{"compound": "Fm-3m MgO(100) on Pnma Ca2Si(100)", "method": "r2SCAN+rVV10 with HSE06 band edges", "band offset VBM(MgO) − VBM(Ca2Si) [eV]": -4.34, "band offset CBM(MgO) − CBM(Ca2Si) [eV]": 1.68}
{"compound": "CaMoO4(001) (I4_1/a)/SnSb2Te4(0001) (R-3m)", "method": "r2SCAN+rVV10 with HSE06 band edges", "band offset VBM(CaMoO4) − VBM(SnSb2Te4) [eV]": -3.45, "band offset CBM(CaMoO4) − CBM(SnSb2Te4) [eV]": 1.15}
{"compound": "I-42d CuInTe2(110) on F-43m CdSe(110)", "method": "r2SCAN+rVV10 with HSE06 band edges", "band offset VBM(CuInTe2) − VBM(CdSe) [eV]": 1.03}
{"compound": "AlP(110) (F-43m)/Ga2AsP(112) (P-4m2) [zincblende (110)], lattice match 2", "method": "r2SCAN+rVV10", "remark": "not checked against measurements", "band offset VBM(AlP) − VBM(Ga2AsP) [eV]": -0.90, "band offset CBM(AlP) − CBM(Ga2AsP) [eV]": -0.41}